First-principles data

compound & symmetry & theory & remark & result \\
\hline
BaTm2Se4 & Pnma & r2SCAN+rVV10 & - & volume of the unit cell (28 atoms) 776.2 Å³; volume per atom 27.72 Å³ \\
C$_{4}$HfSiTa$_{2}$ & No. 156 & OFR2 & - & volume of the unit cell (Z = 1) 108.4 Å³ \\
In2ZrI6 & R-3 & rev-vdW-DF2 & - & volume of the unit cell (hexagonal axes) 1084 Å³; number of atoms in the cell 27; volume per atom 40.14 Å³ \\
Ni$_{2}$SnY & No. 225 & r²SCAN & - & volume of the unit cell (16 atoms) 267.2 Å³ \\
Nb$_{2}$Pt & No. 140 & HISS+SOC & - & volume of the unit cell 208.9 Å³; number of formula units Z 4 \\
AlCu & No. 194 & r²SCAN & - & volume of the unit cell 52.90 Å³; number of atoms in the cell 4 \\
Ga2AlAsSb2 & P3m1 & PET-OMat-S (machine-learned potential) & - & volume of the unit cell 168.5 Å³; number of atoms in the cell 6; volume per atom 28.09 Å³ \\
BiIn$_{6}$Sb$_{5}$ & No. 115 & r²SCAN & - & volume of the unit cell 429.3 Å³; number of atoms in the cell 12 \\
Cu3GaO3 & P1 & r²SCAN & - & volume of the unit cell (70 atoms) 766.5 Å³ \\
C$_{7}$H$_{6}$Cl$_{2}$N$_{4}$ & No. 14 & r2SCAN+rVV10 & - & volume of the unit cell 866.4 Å³; number of atoms in the cell 76 \\
orthorhombic CuGeO$_{3}$ & - & rVV10 & not the ground state & volume of the unit cell 123.4 Å³; number of atoms in the cell 10; volume per atom 12.34 Å³ \\
Hf$_{3}$O$_{8}$Si & No. 121 & r²SCAN & - & volume of the unit cell 253.4 Å³; number of formula units Z 2; volume per atom 10.56 Å³ \\
IrSnTe & No. 14 & PBEsol & - & volume of the unit cell 266.9 Å³; number of formula units Z 4 \\
CaNi2O4 & Pbcm & r²SCAN & - & volume of the unit cell 280.0 Å³; number of atoms in the cell 28; volume per atom 10.00 Å³ \\
Ge$_{2}$MnSeTe$_{2}$ & No. 156 & LDA & not the ground state & volume of the unit cell 138.8 Å³; number of formula units Z 1 \\
LaNaO$_{6}$Ti$_{2}$ & No. 51 & PBE & - & volume of the unit cell 236.6 Å³; number of atoms in the cell 20 \\
HfWTi2Si4 & Pmm2 & r²SCAN & - & volume of the unit cell (Z = 1) 123.5 Å³; volume per atom 15.44 Å³ \\
Ac4C2Cl5 & Immm & r2SCAN+rVV10 & - & volume of the unit cell 590.9 Å³; number of atoms in the cell 22 \\
S$_{3}$SeTaW & No. 156 & r2SCAN+D3(BJ) & - & volume of the unit cell (6 atoms) 115.8 Å³ \\
GeInSSc & No. 156 & LDA & - & volume of the unit cell (4 atoms) 93.11 Å³ \\
ZrIrSi & Pnma & PET-OMAD-S (machine-learned potential) & - & volume of the unit cell (12 atoms) 189.3 Å³ \\
Ti4SiC2 & Cmcm & HSEsol & - & volume of the unit cell 343.4 Å³; number of formula units Z 4 \\
α-cristobalite SiO2 & P41212 & rVV10 & - & volume of the unit cell 166.4 Å³; number of atoms in the cell 12 \\
BiLaO$_{3}$ & No. 12 & r²SCAN & - & volume of the unit cell (Z = 8) 747.2 Å³ \\
SrRuIrSe6 & P312 & OFR2 & - & volume of the unit cell 205.8 Å³; number of atoms in the cell 9; volume per atom 22.86 Å³ \\
HgPd$_{2}$Zr & No. 69 & HSE06 & - & volume of the unit cell (16 atoms) 278.6 Å³; volume per atom 17.42 Å³ \\
Ge$_{4}$Ni$_{3}$Pd & No. 9 & PBEsol & - & volume of the unit cell (Z = 4) 442.7 Å³; volume per atom 13.83 Å³ \\
TlLuTe2 & P63/mmc & r2SCAN+rVV10 & - & volume of the unit cell (Z = 2) 265.8 Å³; volume per atom 33.22 Å³ \\
O$_{8}$PbSn$_{3}$ & No. 71 & PET-OMAD-S (machine-learned potential) & - & volume of the unit cell 304.2 Å³; number of atoms in the cell 24 \\
Al2ZrO5 & Cmcm & r²SCAN & - & volume of the unit cell (Z = 4) 356.8 Å³ \\
NbTi & No. 129 & PBEsol & - & volume of the unit cell 67.87 Å³; number of formula units Z 2 \\
zinc-blende CdSe & F-43m & PBEsol & - & volume of the unit cell 225.9 Å³; number of formula units Z 4; volume per atom 28.24 Å³ \\